Simulation summary

Calculations on the (001) facet of pyrite-type GeN₂ (9.4 Å film) with LDA yield a surface IP of 5.33 eV. Calculations on the (101) facet of Al₅AgSe₈ (P-42m) (Se termination above Se and 2 Al, from the bulk band edges) with HSE06 yield a surface IP of 6.10 eV. Calculations on the (010) facet of CoCaTe₂O₈ (Cmmm) (2 O termination above CaCoTe₂O₄, from the bulk band edges) with r2SCAN+U yield a surface IP of 6.88 eV. Calculations on the (110) facet of SrTeO₃·H₂O (P2₁/c) (Te termination above H, from the bulk band edges) with HSE06 yield a surface IP of 6.75 eV.